Within PBEsol, harmonic, at constant volume, NaVMoO6 (P3) is found to have an isochoric heat capacity at T = 298 K from harmonic lattice dynamics (DFT-PBEsol) of 165.6 J/(mol K).
Within PBEsol, harmonic, at constant volume, RaHBr (P4/nmm) is found to have an isochoric heat capacity at T = 298 K from harmonic lattice dynamics (DFT-PBEsol) of 58.5 J/(mol K).
Within PBEsol, harmonic, at constant volume, half-Heusler NbIrGe (No. 216) (element: Ge) is found to have an isochoric heat capacity at T = 298 K from harmonic lattice dynamics (DFT-PBEsol) of 69.6 J/(mol K).
Cl1 Cu3 S3 Te1 (No. 160) was studied in PBEsol, harmonic, at constant volume, where its isochoric heat capacity at T = 298 K from harmonic lattice dynamics (DFT-PBEsol) equals 184.8 J/(mol K).